Computed values

| Compound | Symmetry | Case | Method | Remark | Result |
|---|---|---|---|---|---|
| Ba2ZnSi2O7 | P-421m | - | G0W0 with the Bethe-Salpeter equation (from r2SCAN) | estimated for the indirect exciton, with the direct one at 6.35 eV | theoretical Eg^opt (G0W0+BSE) 5.98 eV |
| PbCdAg₂S₃Te | Cm, No. 8 | - | DFT-HSE06 | doubtful | theoretical lowest direct band-gap energy E_dir 0.236 eV |
| Ga₆La₅Ca | Cmmm, No. 65 | - | DFT-r2SCAN | - | minimum Ca–Ga interatomic distance 3.18 angstrom; minimum La–Ga interatomic distance 3.19 angstrom |
| Mg14InBi | P-6m2 | - | DFT-r2SCAN | - | density of states at the Fermi level with spin-orbit coupling 0.36 per eV per atom |
| GaC₄N₂H₄Cl₃ | C2/c, No. 15 | electron transport | r2SCAN+SOC | - | thermopower S with 1e+18 carriers/cm³ at 900 K -760 μV K⁻¹; thermopower S with 1e+19 carriers/cm³ at 900 K -562 μV K⁻¹; thermopower S with 1e+20 carriers/cm³ at 900 K -363 μV K⁻¹; thermopower S with 1e+21 carriers/cm³ at 900 K -160 μV K⁻¹ |
| InZnAu₄Sc₂ | R-3m, No. 166 | - | DFT-r2SCAN | - | number of electrons in occupied 3d states per Sc atom 2.0; occupied Sc 3d band center relative to the Fermi level -2.60 eV; number of electrons in occupied 5d states per Au atom 9.6; occupied Au 5d band center relative to the Fermi level -5.06 eV; number of electrons in occupied 3d states per Zn atom 10; occupied Zn 3d band center relative to the Fermi level -7.57 eV |
| VSe₂ | - | neutral antisite vanadium on the Se sublattice in a sheet, 36-atom cell | optPBE-vdW | doubtful | E_vac − EF 5.4 eV |
| AlMnV₂ | Immm, No. 71 | - | DFT-r2SCAN | - | resistivity × MFP, worst axis 32.6 ×10⁻¹⁶ Ω m² |
| Sr₃Ge₂O₇ | P-1, No. 2 | - | DFT-HSE06 | - | theoretical min. direct gap 5.01 eV |
| glassy SiAlOx (Si:Al = 54:46) | - | - | DFT-HSE06 | a learned potential made the glass | theoretical band gap Eg including band-tail states 5.584 eV |
| Ca3Ge4 | P63/m | Ca vacancy, site 2a at 0 0 0.25, in the growth that favours it most | r2SCAN with HSE06 band edges | - | formation energy for EF in the middle of the band gap 1.58 eV |
| Ga(OH)2Cl | C2/m | - | DFT-HSE06 | - | theoretical min. direct gap 5.66 eV; theoretical SOC-corrected band gap 5.44 eV |
| orthorhombic Ba₂SiO₄ | - | N atom occupying an O lattice site | r2SCAN, against HSE06's band edges | - | donor transition level below the conduction band minimum 4.85 eV; acceptor ionisation energy (EA − EV) 2.72 eV; depth of the deepest N level 2.72 eV |
| TaLi₂O₃ | C2/m, No. 12 | - | HSE06+SOC | - | undoped Seebeck coefficient at 900 K 19 μV K⁻¹ |
| Mo₄FeMg₃Sr₈O₂₄ | C2/m, No. 12 | - | r2SCAN+U shifted to the HSE06 gap | - | index of refraction for 589 nm light polarized perpendicular to the bc-plane 2.13; refractive index along the b axis at 589 nm 2.14; refractive index along the c axis at 589 nm 2.38 |
| FeCrW | Imma, No. 74 | - | DFT-r2SCAN | - | magnitude of ms(Cr) with SOC 0.82 μB; magnitude of ms(Fe) with SOC 2.07 μB |
| cubic Sr₃SnO (110) grown on trigonal HfTe₂ (0001) | - | - | r2SCAN+rVV10 | - | work of separation 0.86 J/m2; closest atomic contact across the interface 3.17 angstrom; work function difference (Sr₃SnO minus HfTe₂) -2.96 eV |
| RhCeAs | Pnma, No. 62 | - | MS2 | - | spin magnetic moment of Ce 0.00 μB |
| Ba₃SiI₂ | Immm, No. 71 | - | PET-MAD-S 1.6 (machine-learned potential) | - | lowest optical phonon frequency at Γ (imaginary shown as negative) 41.66 cm⁻¹ |
| Pd₆TiMg | P4/mmm, No. 123 | - | DFT-r2SCAN | - | shear modulus 61.0 GPa; Young's modulus E 163 GPa; Poisson's ratio 0.33; mass per unit volume 9.85 g/cm³; inverse volume compressibility 164 GPa; universal elastic anisotropy index 1.4 |
| RhFeF₆ | R-3, No. 148 | - | r2SCAN+U | - | volume 12 Å3/atom |
| Al₃Ni₂Ti | P4/mmm, No. 123 | - | DFT-r2SCAN | - | minimum Ni–Al interatomic distance 2.47 angstrom; minimum Ti–Al interatomic distance 2.82 angstrom |
| Au₄PtBa | Cmmm, No. 65 | at 4 GPa | DFT-r2SCAN | without LO-TO splitting | top zone-centre optical mode 186 cm⁻¹ |
| Sc₈CS₃ | R-3m, No. 166 | - | DFT-r2SCAN | - | electric field gradient (EFG) Vzz at carbon nuclei 0.17 ×10²¹ V/m²; carbon electric field gradient (EFG) asymmetry parameter 0.00; electric field gradient (EFG) Vzz at sulfur nuclei 1.72 ×10²¹ V/m²; sulfur electric field gradient (EFG) asymmetry parameter 0.86; absolute value of the nuclear quadrupole coupling constant of sulfur 2.88 MHz; S NQR frequency ν_NQR (highest line) 1.61 MHz |
| MgB₂O₄ | I-4, No. 82 | - | G0W0 from r2SCAN | - | theoretical minimum direct gap minus fundamental gap from G0W0, excluding exciton binding 0.30 eV |
| ZnGaInO₄ | P2/m, No. 10 | interstitial H adjacent to interstitial H, an ordered alloy | DFT-r2SCAN | at or just beyond a band edge in HSE06 | trap level Et − Ev (2+/0) 2.01 eV |
| Hf₂Se₃ | Cc, No. 9 | - | DFT-r2SCAN | - | bulk modulus 75 GPa |
| orthorhombic GaAgS₂ | - | Co atom occupying a Ga lattice site, in the growth that favours it most | r2SCAN with HSE06 band edges | - | formation energy for EF in the middle of the band gap 0.48 eV |
| Sn₆V₆Nb | P6/mmm, No. 191 | - | DFT-r2SCAN | - | number of electrons in occupied 5p states per Sn atom 2.9; occupied Sn 5p band center relative to the Fermi level -3.37 eV |
| InTlNa₂S₄ | P2/m, No. 10 | - | DFT-r2SCAN | - | heat of formation -0.9 eV atom⁻¹ |
| AlYBa₂Se₅ | P-1, No. 2 | N atom occupying a Se lattice site, site 2i at 0.21 0.41 0.93, in the growth that favours it most | r2SCAN+rVV10 with HSE06 band edges | further charges may be stable | formation energy at the VBM for charge state +1 2.79 eV; formation energy at the VBM for charge state -1 4.18 eV |
| Ga₂In₃Sc₃N₈ | Cm, No. 8 | - | DFT-r2SCAN | - | theoretical widest band gap in the vicinity of the Fermi level 1.663 eV; theoretical occupied-unoccupied gap 1.663 eV |